At the DFT-r2SCAN level, the potassium zinc fluoride K3Zn2F7 in I4/mmm, #139 (biaxially strained by +1.6% in the (100) plane) shows a lowest optical phonon at the zone centre (negative if imaginary) of 65.03 cm⁻¹, a mean electronic relative permittivity of 2.151 and a long-wavelength refractive index (mean over directions) of 1.467.
According to DFT-PBEsol, the Y-Tl compound Y3Tl in Pm-3m, #221 (biaxially strained by +0.75% in the (111) plane) has a lowest optical phonon at the zone centre (negative if imaginary) of 83.19 cm⁻¹.
At the DFT-PBEsol level, the mercury lead sulfide HgPbS2 in P-4m2, #115 (at 0.5 GPa) shows a lowest optical phonon at the zone centre (negative if imaginary) of 12.03 cm⁻¹.
At the PET-OMat-S (machine-learned potential) level, NbRh in P2/m shows a lowest optical phonon at the zone centre (negative if imaginary) of 83.22 cm⁻¹.
At the DFT-HSE06 level, the Nb-Ir-Co compound NbIrCo in P63/mmc, #194 ([11-20] axis strained uniaxially by +2.4%) shows a lowest optical phonon at the zone centre (negative if imaginary) of 104.0 cm⁻¹.
According to HSE03, IrPS in P213, #198 ([001] axis strained uniaxially by +3.6%) has a lowest optical phonon at the zone centre (negative if imaginary) of 135.9 cm⁻¹.
According to DFT-r2SCAN, the yttrium nickel sulfide Y5NiS4 in I4/m, #87 has a lowest optical phonon at the zone centre (negative if imaginary) of 97.05 cm⁻¹.
At the DFT-PBEsol level, the Ta-V-Cr-Ru compound TaVCrRu in P4mm, #99 shows a lowest optical phonon at the zone centre (negative if imaginary) of 130.1 cm⁻¹.
At the DFT-r2SCAN level, the Ca-Ag-Sn compound CaAg2Sn3 in P6/mmm, #191 shows a lowest optical phonon at the zone centre (negative if imaginary) of -33.44 cm⁻¹.
According to DFT-PBEsol, CuSiP2 in P-4m2, #115 has a lowest optical phonon at the zone centre (negative if imaginary) of 130.2 cm⁻¹, a resistivity from phonons at 300 K (in the basal plane) of 23.38 μΩ cm, a resistivity from phonons at 300 K (along c) of 52.47 μΩ cm, an electron-phonon coupling constant λ of 0.357 and an electrons' mean free path at 300 K of 7.559 nm.
According to DFT-r2SCAN, ordered Cd0.5Zn0.5S in I-42d, #122 has a lowest optical phonon at the zone centre (negative if imaginary) of 65.22 cm⁻¹, a mean lattice thermal conductivity at 300 K of 10.69 W/(m K), a lattice thermal conductivity across the c axis at 300 K of 11.10 W/(m K) and a mean lattice thermal conductivity at 300 K with a single isotope of each element of 11.18 W/(m K).
According to DFT-PBEsol, HfS in P63/mmc (on the lattice of TiS) has a lowest optical phonon at the zone centre (negative if imaginary) of 168.5 cm⁻¹.